DFT (r2SCAN) run on TaVGe4 (space group #12) finished: ε2^inter(0.5 eV) = 27, ε2^inter(0.75 eV) = 23, ε2^inter(1 eV) = 23, ε2^inter(1.25 eV) = 28, ε2^inter(1.5 eV) = 31, ε2^inter(2 eV) = 24
DFT (r2SCAN) run on YNiAl6 (space group #123) finished: ε2^inter(3 eV) = 23, ε2^inter(5 eV) = 6.2
DFT (r2SCAN) run on PuAu2Si2 (space group I4/mmm) finished: ε2^inter(0.5 eV) = 56, ε2^inter(0.75 eV) = 35, ε2^inter(1 eV) = 27, ε2^inter(1.25 eV) = 27, ε2^inter(1.5 eV) = 25, ε2^inter(2 eV) = 17
DFT (r2SCAN) run on Rh2Sn (space group Pnma) finished: ε2^inter(0.5 eV) = 76, ε2^inter(0.75 eV) = 47, ε2^inter(1 eV) = 41, ε2^inter(1.25 eV) = 45, ε2^inter(1.5 eV) = 37, ε2^inter(2 eV) = 20
DFT (r2SCAN) run on Sc3CuC4 (space group #71) finished: ε2^inter(3 eV) = 8.2, ε2^inter(5 eV) = 7.6
DFT (r2SCAN) run on Fe2Ni (space group #63) finished: ε2^inter(3 eV) = 15, ε2^inter(5 eV) = 5.7
r2SCAN+rVV10 run on Y8Ge3CTe4 (space group R-3m) finished: ε2^inter(0.5 eV) = 15, ε2^inter(0.75 eV) = 9.7, ε2^inter(1 eV) = 11, ε2^inter(1.25 eV) = 11, ε2^inter(1.5 eV) = 12, ε2^inter(2 eV) = 10
DFT (r2SCAN) run on Ru3Rh2Pt (space group C2/m) finished: ε2^inter(0.5 eV) = 191, ε2^inter(0.75 eV) = 107, ε2^inter(1 eV) = 94, ε2^inter(1.25 eV) = 67, ε2^inter(1.5 eV) = 51, ε2^inter(2 eV) = 36
DFT (r2SCAN) run on Ba2RhPtGa (space group #129) finished: ε2^inter(3 eV) = 8.7, ε2^inter(5 eV) = 4.6
DFT (r2SCAN) run on Ag2Zn (space group #139) finished: ε2^inter(0.5 eV) = 15, ε2^inter(0.75 eV) = 30, ε2^inter(1 eV) = 26, ε2^inter(1.25 eV) = 10, ε2^inter(1.5 eV) = 4.6, ε2^inter(2 eV) = 1.5
DFT (r2SCAN) run on PtAgBi (space group #216) finished: ε2^inter(3 eV) = 18, ε2^inter(5 eV) = 5.6
DFT (r2SCAN) run on TmPtSn (space group #189) finished: ε2^inter(0.5 eV) = 8.4, ε2^inter(0.75 eV) = 6.9, ε2^inter(1 eV) = 13, ε2^inter(1.25 eV) = 22, ε2^inter(1.5 eV) = 30, ε2^inter(2 eV) = 22
DFT (r2SCAN) run on CaZn2Al3 (space group #191) finished: ε2^inter(3 eV) = 14, ε2^inter(5 eV) = 3.6
DFT (r2SCAN) run on HfPd4In3 (space group I4/mmm) finished: ε2^inter(3 eV) = 12, ε2^inter(5 eV) = 8.4
DFT (r2SCAN) run on Zr6NiC4 (space group #63) finished: ε2^inter(3 eV) = 13, ε2^inter(5 eV) = 9.1
DFT (r2SCAN) run on Hf6Rh5Zn (space group #71) finished: ε2^inter(3 eV) = 9.6, ε2^inter(5 eV) = 12
DFT (r2SCAN) run on CoSnSb (space group #216) finished: ε2^inter(0.5 eV) = 47, ε2^inter(0.75 eV) = 32, ε2^inter(1 eV) = 22, ε2^inter(1.25 eV) = 16, ε2^inter(1.5 eV) = 17, ε2^inter(2 eV) = 17
DFT (r2SCAN) run on Sc2Ni2Be (space group #15) finished: ε2^inter(0.5 eV) = 80, ε2^inter(0.75 eV) = 55, ε2^inter(1 eV) = 42, ε2^inter(1.25 eV) = 33, ε2^inter(1.5 eV) = 24, ε2^inter(2 eV) = 16
DFT (r2SCAN) run on Ba2Au4Sn3Bi (space group #115) finished: ε2^inter(3 eV) = 11, ε2^inter(5 eV) = 6.7
DFT (r2SCAN) run on BaPt3Ag2 (space group #191) finished: ε2^inter(0.5 eV) = 13, ε2^inter(0.75 eV) = 14, ε2^inter(1 eV) = 10, ε2^inter(1.25 eV) = 27, ε2^inter(1.5 eV) = 27, ε2^inter(2 eV) = 24
DFT (r2SCAN) run on Ca5Bi (space group Cmmm) finished: ε2^inter(3 eV) = 9.4, ε2^inter(5 eV) = 3.3
DFT (r2SCAN) run on HfFe4Zn (space group F-43m) finished: ε2^inter(3 eV) = 14, ε2^inter(5 eV) = 9.0
r2SCAN+rVV10 run on Sb4Te3 (space group #166) finished: ε2^inter(3 eV) = 13, ε2^inter(5 eV) = 3.3
DFT (r2SCAN) run on Mg2Ni2Ga (space group Immm) finished: ε2^inter(0.5 eV) = 50, ε2^inter(0.75 eV) = 18, ε2^inter(1 eV) = 12, ε2^inter(1.25 eV) = 13, ε2^inter(1.5 eV) = 12, ε2^inter(2 eV) = 16
DFT (r2SCAN) run on Sr2RhC2 (space group #164) finished: ε2^inter(0.5 eV) = 7.4, ε2^inter(0.75 eV) = 11, ε2^inter(1 eV) = 12, ε2^inter(1.25 eV) = 4.8, ε2^inter(1.5 eV) = 5.9, ε2^inter(2 eV) = 7.2
DFT (r2SCAN) run on Ba2Zn4Sn3Ge (space group #115) finished: ε2^inter(3 eV) = 18, ε2^inter(5 eV) = 5.7
DFT (r2SCAN) run on MgMn2C (space group #194) finished: ε2^inter(0.5 eV) = 50, ε2^inter(0.75 eV) = 36, ε2^inter(1 eV) = 42, ε2^inter(1.25 eV) = 27, ε2^inter(1.5 eV) = 23, ε2^inter(2 eV) = 17
DFT (r2SCAN) run on La2Y2Au3 (space group I213) finished: ε2^inter(3 eV) = 4.8, ε2^inter(5 eV) = 7.5
DFT (r2SCAN) run on ScB4 (space group P4/mbm) finished: ε2^inter(0.5 eV) = 51, ε2^inter(0.75 eV) = 38, ε2^inter(1 eV) = 23, ε2^inter(1.25 eV) = 13, ε2^inter(1.5 eV) = 9.0, ε2^inter(2 eV) = 10
DFT (r2SCAN) run on Ag2In8Ga (space group C2/m) finished: ε2^inter(3 eV) = 5.6, ε2^inter(5 eV) = 1.9